Calculated properties

Q: What does GFN1-xTB (tight binding) give for Nb4S5Se3 (space group P3m1)?
A: The unit cell volume is 197.8 Å³ and the number of formula units Z is 1.